DFT results

We ran r²SCANh on MnPo in P4/nmm and found that its net moment per formula unit is 0.00 μB.

When orthorhombic iron niobium oxide (FeNb2O7) in #65 is calculated with r²SCAN+U+rVV10, the total magnetic moment is 0.00 μB/formula unit.